{"compound": "Y8Si5As", "space_group": "I-4", "method": "r2SCAN", "ΔE_hull [meV per atom]": 27, "cohesive energy Ec [eV per atom]": 5.16, "DOS at the Fermi level [per eV per atom]": 0.76, "γ_band [mJ/(mol K²)]": 25.2, "mass per unit volume [g/cc]": 4.55}
{"compound": "Al5 Y2 Zn12", "space_group": "R3̄m, no. 166", "method": "r2SCAN", "ΔE_hull [meV per atom]": 49, "cohesive energy Ec [eV per atom]": 2.53, "DOS at the Fermi level [per eV per atom]": 0.33, "γ_band [mJ/(mol K²)]": 14.8, "mass per unit volume [g/cc]": 5.96}
{"compound": "HfV2P", "space_group": "Cmcm", "method": "PBEsol+DMFT", "electronic specific heat coefficient [mJ/(mol K²)]": 5.840}
{"compound": "C₁₂H₁₈BaN₈O₁₀", "space_group": "C2, no. 5", "method": "r²SCAN+rVV10", "vib. entropy (50 K) [J/(mol K)]": 74, "vib. entropy (100 K) [J/(mol K)]": 201, "vib. entropy (200 K) [J/(mol K)]": 407, "vib. entropy (298 K) [J/(mol K)]": 578, "vib. entropy (600 K) [J/(mol K)]": 1014, "vib. entropy (1000 K) [J/(mol K)]": 1460}
{"compound": "N3 Ti1 Y1 Zr1", "space_group": "P3m1, no. 156", "method": "r²SCAN, harmonic", "high-to-low edge ratio of the lowest-lying vibrational band gap at the r2SCAN level (1 if no gap opens)": 1.34, "E_ZPE (r2SCAN) [meV per atom]": 63.1, "r2SCAN vibrational entropy at 298 K [J/(mol K)]": 111.0}
{"compound": "glassy Ge₅Sb₂S₃", "method": "r²SCAN+rVV10", "remark": "a learned potential made the glass", "vibrational contribution to the entropy at room temperature [k_B per atom]": 4.33, "zero point energy EZP [meV per atom]": 31.7}
{"compound": "Ag2 S4 Sn1 Y1", "space_group": "I4̄m2, no. 119", "method": "r2SCAN", "ΔE_hull [meV per atom]": 50, "cohesive energy Ec [eV per atom]": 4.04, "DOS at the Fermi level [per eV per atom]": 0.24, "γ_band [mJ/(mol K²)]": 4.56, "mass per unit volume [g/cc]": 5.39, "formation energy with SOC [eV per atom]": -0.914}
{"compound": "Ba1 Ge2 Mg5", "space_group": "Immm, no. 71", "method": "r2SCAN", "ΔE_hull [meV per atom]": 27, "cohesive energy Ec [eV per atom]": 2.65, "DOS at the Fermi level [per eV per atom]": 0.23, "γ_band [mJ/(mol K²)]": 4.24, "mass per unit volume [g/cc]": 3.46}